Computed values

formula, space group, method, cell volume (22 atoms) [Å³], volume per atom [Å³]
Ce4O4Br3, I4/mmm, r2SCAN+rVV10, 457.8, 20.81